* CsAlTaSi₂N₅ (Cm, No. 8): r2SCAN meta-GGA unit cell volume (80 atoms) 1729 Å³, volume per atom 21.61 Å³
* K₃Nb₃O₆(BO₃)₂ (P31m, No. 157): r2SCANh unit cell volume (20 atoms) 263.2 Å³, volume per atom 13.16 Å³
* NbVC₂ (P6̄m2, No. 187): r2SCAN meta-GGA unit cell volume 47.79 Å³, number of atoms in the cell 4
* CSi₃ (Cm, No. 8): DFT (PBEsol) unit cell volume (Z = 4) 229.0 Å³, volume per atom 14.31 Å³
* Zn₂Be₂TeSe₃ (Pc, No. 7): r2SCAN meta-GGA unit cell volume 338.2 Å³, number of atoms in the cell 16
* hexagonal vanadium diboride: DFT-LDA unit cell volume 22.51 Å³, number of atoms in the cell 3
* Zr2NiSi2 (Immm): PET-OMat-S (machine-learned potential) unit cell volume (Z = 2) 161.3 Å³
* Fe4Ni2AlGa (P-4m2): MACE-MPA-0 (machine-learned potential) unit cell volume 96.55 Å³, number of formula units Z 1
* Mn₆ZnGeC₂ (P4/mmm, No. 123): DFT-LDA unit cell volume (10 atoms) 103.0 Å³
* chalcopyrite copper aluminum diselenide: WC unit cell volume 349.8 Å³, number of atoms in the cell 16
* Au₂Bi₂SnSb (Pmm2, No. 25): MACE-MPA-0 (machine-learned potential) (remark: doubtful: it relaxed to a cell whose proportions differ from the given one's by over 8%) unit cell volume 335.6 Å³, number of formula units Z 2
* Si4GeSn3 (R3m): PET-OMAD-S (machine-learned potential) unit cell volume (hexagonal axes) 605.8 Å³, number of atoms in the cell 24, volume per atom 25.24 Å³
* Ta₂NbB₆ (R3̄m, No. 166): rMS-RPBEl unit cell volume (hexagonal axes, Z = 3) 248.3 Å³
* ZrScAg₅Hg (Amm2, No. 38): r2SCAN meta-GGA unit cell volume 303.0 Å³, number of atoms in the cell 16, volume per atom 18.94 Å³
* Nb₅Mn (Cmmm, No. 65): r2SCAN meta-GGA unit cell volume 200.8 Å³, number of atoms in the cell 12
* Fe3Al2Si3 (P-1): SevenNet-0 (machine-learned potential) unit cell volume 195.4 Å³, number of atoms in the cell 16